First-principles data

Q: What does r2SCAN meta-GGA give for Ag3Cr3TiS8 (space group Cm, no. 8)?
A: The calculated rate of change of the minimum vertical gap with the natural logarithm of volume is 2.35 eV, the fractional change in magnetic moment per fractional change in volume is 0.32 and the bulk modulus is 62.5 GPa.

Task: estimate the r2SCAN with HSE06 band edges result for magnesium-site aluminum in MgGa2O4 (space group P4122, no. 91) (remark: further charges may be stable).
Answer: (+/0) thermodynamic transition level above the valence band edge 4.71 eV and (+/0) thermodynamic transition level below the conduction band edge 0.04 eV

Q: What does r2SCAN meta-GGA give for Na2SrSn3O8 (space group R3m, no. 160)?
A: The electron eff. mass (ab plane) is 0.32 mₑ and the c-axis electron effective mass is 0.46 mₑ.

Task: estimate the DD-RSH-CAM result for Si on Al's site in BaAl(BO3)F2 (space group P-62c).
Answer: (+/-) thermodynamic transition level above the valence band edge 8.38 eV, (+/-) thermodynamic transition level below the conduction band edge 2.57 eV, (-/2-) thermodynamic transition level above the valence band edge 9.16 eV and (-/2-) thermodynamic transition level below the conduction band edge 1.79 eV

Q: What does r2SCAN+rVV10 give for PaS2I (space group Pmmn, no. 59) (remark: without LO-TO splitting)?
A: The highest optical phonon frequency at Γ is 331 cm^-1.

Q: What does r2SCAN+U give for Ba2FeSbO6 (space group Fm-3m, no. 225) (for T = 300 K)?
A: The cutoff frequency for 50% of the phonon heat transport is 78 cm^-1 and the cutoff frequency for 90% of the phonon heat transport is 237 cm^-1.

Task: estimate the r2SCAN meta-GGA result for MgInCr4Se8 (space group F-43m).
Answer: centre of gravity of the occupied Se 4p states with respect to the Fermi energy -3.87 eV

Task: estimate the r2SCAN meta-GGA result for CrB-type MnB.
Answer: unscreened plasma energy of the conduction electrons 3.71 eV, smallest principal value of unscreened ħω_p 3.19 eV, lowest plasmon frequency 10.33 eV, solar absorptivity of the opaque material 44 %, daylight transmission at 10 nm thickness 22 % and bandwidth of hyperbolic dispersion 0.00 eV

Q: What does r2SCAN meta-GGA give for RbSmO2 (space group R-3m) (at 600 K)?
A: The force from third-order IFCs as % of that from second-order IFCs at classical thermal displacements is 28, the four-phonon percentage of the total scattering rate of heat-carrying phonons is 21 and the coherence contribution to lattice thermal conductivity in percent is 9.

Task: estimate the r2SCAN meta-GGA result for Th2Ta6O19 (space group P63/mcm).
Answer: formation enthalpy -3.32 eV/atom

Q: What does r2SCAN meta-GGA give for BaNb2F12 (space group P1, no. 1)?
A: The elastic stiffness constant C45 is -2.0 GPa, the elastic stiffness constant C46 is 0.3 GPa and the elastic stiffness constant C56 is -0.1 GPa.

Task: estimate the r2SCAN meta-GGA result for YB2 in contact with SiGe (001).
Answer: specific interfacial energy 0.75 J m⁻²

Q: What does r2SCAN+rVV10 give for Ba2GdAlSe5 (space group P-1, no. 2)?
A: The unsigned quadrupole coupling constant (QCC) of Al is 4.53 MHz and the highest-frequency Al NQR line is 1.21 MHz.

Q: What does r2SCAN meta-GGA give for HfMoGa (space group Imma)?
A: The product of resistivity and electron mean free path along the least favourable axis is 13.8 ×10⁻¹⁶ Ω m².

Task: estimate the r2SCAN meta-GGA result for CrFe2Rh (space group Pmm2, no. 25).
Answer: L* (CIELAB colour) 82, redness (a*) -1, CIELAB b* (+ yellow, − blue) 1 and chroma in the CIE L*a*b* colour space 2

Q: What does r2SCAN+SOC give for Al2SbAs (space group P-4m2) (remark: The undoped crystal's own electrons and holes change the coefficient by 10 μV/K or more up to 10¹⁸ per cm³ at 900 K, and the second set's often at heavier doping and lower temperature too. Those values hang on the gap, and on giving electrons and holes the same relaxation time. r2SCAN usually makes a gap too narrow. HSE06 gives these bands a gap of 1.14 eV)?
A: The intrinsic carrier conc. (T = 600 K) is 2.2e+15 per cm³ and the intrinsic carrier conc. (T = 900 K) is 9.7e+16 per cm³.

Q: What does r2SCAN meta-GGA give for Sc8FeGa2 (space group C2/m, no. 12)?
A: The magnetisation μ0M is 0.15 T and the P(EF) is 45 %.

Q: What does HSE06 hybrid DFT give for Li2SnF6 (space group P321, no. 150)?
A: The calculated energy band gap is 8.01 eV.

Task: estimate the DD-RSH-CAM result for a sulfur vacancy in Ag2BeSiS4 (space group I-4, no. 82) (remark: further charges may be stable).
Answer: (2+/0) thermodynamic transition level above the valence band edge 1.16 eV, (2+/0) thermodynamic transition level below the conduction band edge 2.76 eV, (0/-) thermodynamic transition level above the valence band edge 3.32 eV, (0/-) thermodynamic transition level below the conduction band edge 0.61 eV, (-/2-) thermodynamic transition level above the valence band edge 3.46 eV and (-/2-) thermodynamic transition level below the conduction band edge 0.47 eV

Q: What does r2SCAN meta-GGA give for LiNd3SiS7 (space group P63, no. 173) (remark: 4f levels left out)?
A: The hull distance is 0.0 meV per atom and the density is 4.45 g/cm³.

Task: estimate the r2SCAN meta-GGA result for La3Ru3Zn (space group P21/m, no. 11).
Answer: product of resistivity and electron mean free path along the least favourable axis 32.7 ×10⁻¹⁶ Ω m²

Q: What does HSE06 hybrid DFT give for oxygen-site nitrogen in antiperovskite Na3OCl?
A: The (+/0) thermodynamic transition level above the valence band edge is 1.24 eV, the (+/0) thermodynamic transition level below the conduction band edge is 2.34 eV, the (0/-) thermodynamic transition level above the valence band edge is 3.03 eV and the (0/-) thermodynamic transition level below the conduction band edge is 0.55 eV.

Q: What does r2SCAN meta-GGA give for HfCuGe (space group Pnma, no. 62)?
A: The elastic stiffness constant C11 is 248 GPa, the elastic stiffness constant C12 is 118 GPa, the elastic stiffness constant C13 is 87.3 GPa, the elastic stiffness constant C22 is 240 GPa, the elastic stiffness constant C23 is 127 GPa and the elastic stiffness constant C33 is 231 GPa.

Task: estimate the r2SCAN+U+rVV10 shifted to the HSE06 gap result for CsCrI3 (space group Pbcn).
Answer: refractive index along the a axis at 589 nm 2.18, index of refraction along b at a wavelength of 589 nm 2.18 and n (E ∥ c, λ = 589 nm) 2.06

Q: What does r2SCAN meta-GGA give for the Co4Ni (001) surface (space group Immm, no. 71) (film thickness 12.2 Å)?
A: The E_vac − EF is 4.33 eV.

Task: estimate the r2SCAN meta-GGA result for orthorhombic SrPbO3 (space group Pnma, no. 62).
Answer: density 7.70 g/cm³, signed distance to the hull of all other phases (positive above) -21 meV per atom and energy of cohesion 4.53 eV/atom
Experiment gives it a density of 7.828 g/cm³ (perovskite, from unit-cell volume).

Q: What does r2SCAN meta-GGA give for Zn3WN4 (space group Pmn21) (remark: signs depend on the cell's orientation)?
A: The e15 is 0.13 C m⁻², the e24 is 0.27 C m⁻², the e31 is 0.34 C m⁻², the e32 is 0.27 C m⁻² and the e33 is -0.62 C m⁻².

Task: estimate the r2SCAN meta-GGA result for CaNbAl11 (space group C2/m).
Answer: plasma energy 4.30 eV, Fermi-surface rms average of vF 6.31 ×10⁵ m/s, product of resistivity and mean free path 18.5 ×10⁻¹⁶ Ω m², lowest Drude plasma frequency 3.46 eV, max. plasma freq. 4.98 eV and resistivity × MFP along the best axis 14.8 ×10⁻¹⁶ Ω m²

Task: estimate the r2SCAN meta-GGA result for Ti2AuIn (space group P4/mmm).
Answer: DOS(EF) (with SOC) 0.52 per eV per atom

Q: What does r2SCAN meta-GGA give for K2MgF4 (space group I4/mmm) (at 300 K)?
A: The force from third-order IFCs as % of that from second-order IFCs at classical thermal displacements is 20, the four-phonon percentage of the total scattering rate of heat-carrying phonons is 17 and the coherence contribution to lattice thermal conductivity in percent is 9.

Q: What does r2SCAN meta-GGA give for Sr2AtO6H (space group P1, no. 1)?
A: The hull distance is 58 meV per atom, the density is 5.61 g/cm³ and the E_form (SOC) is -1.511 eV/atom.

Q: What does r2SCAN+rVV10 give for CmAt3 (space group R-3, no. 148)?
A: The average QTAIM charge on Cm is 1.69 e and the average net Bader charge per At atom is -0.56 e.